When tetragonal Sn3YLa4 (space group I4/mcm) is calculated with r²SCAN, the average volume per atom is 31.7 Å3/atom. We ran r²SCAN on a (111) slab of cubic Ni20Mg3B6 (space group Fm-3m) (no spin) and found that its surface energy σ is 2.23 J/m^2. We ran GGA-PBEsol on a neutral F interstitial in FrAgGeF6 (space group P312) (27-atom cell) and found that its net spin magnetization integrated over the cell is 0.999 μB and its maximum site-projected spin moment is 0.299 μB. We ran r²SCAN on tetragonal ZnZrHf2 (space group P4mm) and found that its average volume per atom is 20.5 Å3/atom. When tetragonal Cd4MgTe5 (space group I-4m2) (-3% biaxial strain in the (001) plane, other dimensions held) is calculated with r2SCANh, the calculated smallest direct gap is 2.153 eV, the strain energy per atom is 18.31 meV per atom and the mean in-plane stress σ∥ (positive = tensile) is -3.001 GPa. When Ruddlesden–Popper Cd2K3F7 (space group I4/mmm) is calculated with HSE, the calculated Eg (direct) is 6.75 eV and the calculated band gap including spin-orbit coupling is 5.55 eV. When orthorhombic GaCu2Y2 (space group Cmmm) is calculated with r²SCAN, the lowest zone-center optical phonon frequency (negative if imaginary) is 89.48 cm-1. We ran optB88-vdW on orthorhombic Bi2SnPd (space group Cmmm) and found that its formation energy is -0.05 eV/atom. We ran r2SCAN+rVV10 on Nb3Se4 (10-10) (P63/m) on SnO2 (110) (P42/mnm) (remark: this method failed a lab check: work of separation) and found that its ideal work of separation is 1.44 J/m^2. When monoclinic NiLa2GeO6 (space group P21/c) is calculated with r2SCAN+U, the mean Ni spin magnetic moment including the spin polarization it induces is 2 μB. When electrons as charge carriers in rhombohedral HfSc2MgO6 (space group R3) is calculated with r2SCAN + spin-orbit coupling, the 600 K Seebeck coefficient when doped to 1e+18 carriers per cubic centimeter is -869 μV/K, the 600 K Seebeck coefficient when doped to 1e+19 carriers per cubic centimeter is -671 μV/K, the 600 K Seebeck coefficient when doped to 1e+20 carriers per cubic centimeter is -473 μV/K and the 600 K Seebeck coefficient when doped to 1e+21 carriers per cubic centimeter is -275 μV/K. We ran r2SCAN+rVV10 on KHgCl3 (space group C2/m) and found that its effective hole mass parallel to b is 1.1 m0, its hole mass 4° off [10−1] is 6.2 m0 and its hole mass 21° off the ab-plane normal is 13 m0. When NiIr2Se4 (space group C2/m) (-2.4% uniaxial strain along [001], other dimensions held) is calculated with PBEsol+DMFT, the largest long-lived d-shell local moment in the paramagnetic state is 0.393 μB, the max. instantaneous d moment is 1.038 μB and the mass enhancement m*/m is 1.592. When Ta on W's site next to a vacancy of W in 2H-WS2 (space group P63/mmc) is calculated with r²SCAN, the (-1/-2) defect level above the top of the valence band is 0.52 eV. We ran r2SCAN+U+rVV10 shifted to the HSE06 gap on triclinic MoN2F4 (space group P-1) and found that its refractive index at 589 nm at 56° to the c axis is 1.47, its refractive index for 589 nm light polarised at an angle of 22° to the a-axis is 1.67 and its refractive index at 589 nm for light polarized at 32° to b is 1.75. We ran r2SCAN+rVV10 on monoclinic VBeKTe3 (space group P21/m) and found that its mean-field transition temperature TMF is 1090 K, its Weiss constant θ is 1090 K and its energy width of the spin-wave spectrum is 438 meV. We ran r2SCAN+rVV10 on MoO2 (10-1) (P21/c) on PtSe2 (0001) (P-3m1) and found that its ideal work of separation is 0.275 J/m^2, its minimum distance across the interface d_min is 2.93 Å and its ΔΦ (MoO2 relative to PtSe2) is -0.134 eV. We ran DFT-LDA on monoclinic C12F8N4S2 (space group C2/m) (remark: doubtful: it includes the strain energy of another functional's geometry) and found that its formation energy is -0.38 eV/atom. When a (100) slab of orthorhombic Eu2Ge (space group Pnma) (Eu-terminated, with Eu beneath) is calculated with r²SCAN, the directionally averaged tensile surface stress is 1.1 N/m. When orthorhombic Ga3Co6Nb2Ta (space group Immm) is calculated with r²SCAN, the formation energy is -0.37 eV/atom. When a (110) slab of tetragonal Al4PdY5 (space group P4/mmm) (10.0 Å film) is calculated with r2SCAN+SOC, the work function Φ is 3.35 eV. We ran r2SCAN+rVV10 with HSE06 band edges on Cl on O's site in Ba4O3 (space group P-43m) and found that its zero-phonon line for hole capture in charge state -1 is 0.29 eV, its Franck–Condon relaxation energy on hole trapping by the -1 charge state is 0.09 eV, its peak emission energy Eem for hole capture at charge -1 (if radiative) is 0.19 eV and its 300 K emission peak width (FWHM) for capture of a VBM hole by the -1 charge state is 0.16 eV. When orthorhombic Cd3MgSe2Te2 (space group Cmm2) is calculated with r²SCAN, the transverse sound velocity vt of the polycrystalline aggregate is 1.696 km/s and the elastic Debye temperature θD is 180.1 K. When triclinic C14H20N2O (space group P-1) is calculated with r2SCAN+rVV10, the first-neighbor distance r(C–H) is 1.09 Å, the first-neighbor distance r(C–O) is 1.23 Å and the first-neighbor distance r(C–N) is 1.36 Å. We ran r2SCAN+rVV10 on CoSc7Cl12 (space group R-3) and found that its average volume per atom is 22.7 Å3/atom. When orthorhombic MnSe2 (space group Cmmm) is calculated with PBEsol+DMFT, the calculated Eg is 0.00 eV. We ran RPA@r2SCAN on tetragonal ZrCeS4 (space group P4/mmm) (1 + 1 superlattice) and found that its formation energy is -1.77 eV/atom. We ran r²SCAN on RuPd5 (space group C2/m) (+1.6% uniaxial strain along [100]) and found that its lattice constant a is 4.837 Å, its lattice parameter b is 8.194 Å, its unit-cell edge length c is 4.761 Å, its density ρ is 11.88 g/cm^3, its ⟨dNN⟩ is 2.709 Å and its shortest center-to-vertex distance in the Pd coordination polyhedron is 2.668 Å. We ran r2SCAN+rVV10 on monoclinic InZnBa2N (space group P21/m) and found that its rigidity modulus is 11.6 GPa, its modulus of elasticity in tension is 31.3 GPa, its Poisson's ratio (μ) is 0.35, its density ρ is 5.37 g/cm^3, its B is 34.4 GPa and its Ranganathan–Ostoja-Starzewski anisotropy index is 2.3. When orthorhombic CuIr3Ti4 (space group Fmmm) is calculated with r²SCAN, the interband imaginary permittivity ε″ at 0.5 eV is 62, the interband imaginary permittivity ε″ at 0.75 eV is 54, the interband imaginary permittivity ε″ at 1 eV is 46, the interband imaginary permittivity ε″ at 1.25 eV is 36, the interband imaginary permittivity ε″ at 1.5 eV is 27 and the interband imaginary permittivity ε″ at 2 eV is 18. We ran vdW-DF-C09 on V2S5 (space group Pmmn) (remark: doubtful: the gap is so narrow that the bands may be crossed or inverted) and found that its calculated Eg is 0.09 eV. We ran r²SCAN on Ag4NiAu (space group P4/mmm) (on the lattice of Rh4NiAu) (remark: without LO-TO splitting) and found that its highest optical phonon frequency at Γ is 287 cm-1.